First-principles data

orthorhombic CaHfO3 (Pnma) by HSEsol -> unit cell volume (Z = 4) 248.6 Å³, volume per atom 12.43 Å³
CoSbF6 (R-3) by r2SCAN+U -> unit cell volume (hexagonal axes, 48 atoms) 696.0 Å³, volume per atom 14.50 Å³
SnMg3SeTe3 (R3m, #160) by LDA -> unit cell volume (hexagonal axes) 615.2 Å³, number of formula units Z 3
ZnNiLa2C (P4/mmm, #123) by SCAN+rVV10 -> unit cell volume (Z = 1) 104.2 Å³, volume per atom 20.83 Å³
Ga2Se3 (R-3c, #167) by HSE06 -> unit cell volume (hexagonal axes, 30 atoms) 642.6 Å³
Ga3Al5Te3Se3S2 (Pm, #6) by r2SCAN+D3(BJ) -> unit cell volume 419.0 Å³, number of formula units Z 1
GaB2As2Sb (P3m1) by sX-LDA -> unit cell volume 104.3 Å³, number of atoms in the cell 6
TiMnSr2O6 (Fm-3m, #225) by r2SCAN+U -> unit cell volume 456.8 Å³, number of atoms in the cell 40
AlLaH6 (R-3m, #166) by r²SCAN -> unit cell volume (hexagonal axes) 232.1 Å³, number of atoms in the cell 24, volume per atom 9.670 Å³
Y2C electride (R-3m) by AM05 -> unit cell volume (hexagonal axes) 201.4 Å³, number of atoms in the cell 9
NbC (P-6m2, #187) by optB88-vdW -> unit cell volume (Z = 1) 23.60 Å³
Sb2Te5 (Fdd2, #43) by r²SCAN -> unit cell volume (Z = 8) 2526 Å³
Hf2BBi (R-3m, #166) by r²SCAN -> unit cell volume (hexagonal axes, Z = 3) 232.9 Å³
Al2Mg6O9 (P-31m, #162) by r²SCAN -> unit cell volume 157.1 Å³, number of formula units Z 1
Ga2Pt2TiSr (Imm2, #44) by PBEsol -> unit cell volume (Z = 2) 230.0 Å³
parascandolaite (MgKF3) by SevenNet-l3i5+D3(BJ) (machine-learned potential) -> unit cell volume (Z = 1) 64.70 Å³
HgRh2Ag4Si (R3m, #160) by PET-OMAD-S (machine-learned potential) -> unit cell volume (hexagonal axes, Z = 3) 375.1 Å³
Al2TeS (Fmmm) by PBEsol -> unit cell volume 754.3 Å³, number of formula units Z 8
CuK3O2 (P41212, #92) by r2SCAN+U -> unit cell volume 487.9 Å³, number of atoms in the cell 24
Ba3Tm4O9 (R3) by r²SCAN -> unit cell volume (hexagonal axes, Z = 3) 781.9 Å³, volume per atom 16.29 Å³
PrMg6Ca (P-6m2, #187) by PET-OMat-S (machine-learned potential) -> unit cell volume (8 atoms) 213.3 Å³
Zn3As2S2Cl8 (C2/m, #12) by PBEsol -> unit cell volume (Z = 2) 807.9 Å³
RbGaPH (P3m1) by r²SCAN -> unit cell volume 85.33 Å³, number of atoms in the cell 4
LiGaO2 (I-42d) by LDA -> unit cell volume 172.1 Å³, number of formula units Z 4, volume per atom 10.76 Å³